First-principles data

* CuGaNiPd [I-4m2, no. 119]: HSEsol mean density of states in a window of roughly ±0.4 eV centred on E_F 0.216 states/eV per atom
* CoO6SbZr [P4_2nm, no. 102]: r²SCAN+U shifted to the HSE06 gap RI at 589 nm (polarization ⊥ c) 2.26, refractive index at 589 nm for light polarized along c 2.29
* Pt3Ni on a-HfO2: r²SCAN with HSE06 band edges (remark: a learned potential made the glass; doubtful) E_F − E_v at the interface 2.90 eV
* CoGe [Pnma, no. 62]: r2SCAN DOS effective mass m_d* of the conduction band 3.3 m0, effective density of states in the conduction band at 300 K 1.5e+20 per cm³, spacing of the two lowest conduction bands in the spin channel of the CBM 0.30 eV, hole effective mass m_h* 0.52 m0, valence-band density-of-states effective mass 0.91 m0, effective density of states at the valence band edge at 300 K 2.2e+19 per cm³
* CeCl6CsTl [P-31c, no. 163]: r²SCAN+rVV10 Cs-site V_zz 4.47 ×10²¹ V/m², electric field gradient asymmetry η at the cesium nucleus 0.00, Cs quadrupolar coupling constant C_Q (absolute value) 0.370 MHz, Cs NQR frequency ν_NQR (highest line) 0.079 MHz, Tl-site V_zz 5.00 ×10²¹ V/m², electric field gradient asymmetry η at the thallium nucleus 0.00
* NaGdIn2Br6 [C2]: HSE06 computed smallest valence-to-conduction band separation at the same k-point 3.56 eV
* ordered Ba3Mo0.5W0.5O6 [R-3, no. 148]: PET-OMat-S (machine-learned potential) θ_D from elastic constants 263.6 K
* Si0.15625Ge0.84375/Ge on Ge(110): HSE06 with spin–orbit coupling ΔE_c (Ge relative to Si0.15625Ge0.84375) 0.039 eV, ΔE_v (Si0.15625Ge0.84375 relative to Ge) -0.108 eV, computed band gap of Si0.15625Ge0.84375 0.785 eV, computed band gap of Ge 0.716 eV